Calculated properties

N replacing O (NO) in enstatite (magnesium metasilicate) (site 8c at 0.17 0.2 0.72, in the growth that favours it most) was studied in r2SCAN with HSE06 band edges (remark: further charges may be stable), where its formation energy with Fermi level in mid gap equals 1.70 eV.
Within r2SCAN+rVV10 with HSE06 band edges, I replacing Se (ISe) in β-indium monoselenide (in the growth that favours it most) (remark: further charges may be stable) is found to have a formation energy with Fermi level in mid gap of 0.68 eV.
An interstitial H atom (H(i)) in two-layer pseudowollastonite (calcium metasilicate) (in the growth that favours it most) was studied in r2SCAN with HSE06 band edges, where its formation energy with Fermi level in mid gap equals 1.07 eV.
Within r2SCAN with HSE06 band edges, Cl replacing O (ClO) in α-aluminium arsenate (site 6c at 0.12 0.71 0.79, in the growth that favours it most) is found to have a formation energy with Fermi level in mid gap of 1.74 eV.
Within r2SCAN with HSE06 band edges, Mg replacing Y (MgY) in Y3Ga5O12 (yttrium gallium garnet) in Ia-3d, no. 230 (in the growth that favours it most) (remark: further charges may be stable) is found to have a formation energy with Fermi level in mid gap of 1.31 eV.
Within r2SCAN with HSE06 band edges, a missing Zn atom (VZn) in Se4TeZn5 in I-4m2, no. 119 (site 4e at 0 0 0.19, in the growth that favours it most) (remark: further charges may be stable) is found to have a formation energy with Fermi level in mid gap of 0.91 eV.
Within r2SCAN with HSE06 band edges, a missing Ga atom (VGa) in AgGaS4Si in I-4, no. 82 (in the growth that favours it most) (remark: further charges may be stable) is found to have a formation energy with Fermi level in mid gap of 1.89 eV.
Within r2SCAN with HSE06 band edges, B replacing Ge (BGe) in Ca2GeMg2Si in P4mm, no. 99 (in the growth that favours it most) is found to have a formation energy with Fermi level in mid gap of 1.59 eV.
Interstitial Cu in YCuSe2 in C2/m (in the growth that favours it most) was studied in r2SCAN with HSE06 band edges, where its formation energy with Fermi level in mid gap equals 0.75 eV.
Within r2SCAN+rVV10 with HSE06 band edges, a missing Se atom (VSe) in MgSe4Y2 in Fd-3m, no. 227 (in the growth that favours it most) (remark: further charges may be stable) is found to have a formation energy with Fermi level in mid gap of 0.73 eV.
N replacing Te (NTe) in AgInTe2 (silver indium telluride) in I-42d, no. 122 (in the growth that favours it most) was studied in r2SCAN+rVV10 with HSE06 band edges, where its formation energy with Fermi level in mid gap equals 3.11 eV.
Within r2SCAN+rVV10 with HSE06 band edges, Fe replacing Ag (FeAg) in AgTeTl in Pnma, no. 62 (in the growth that favours it most) is found to have a formation energy with Fermi level in mid gap of 0.78 eV.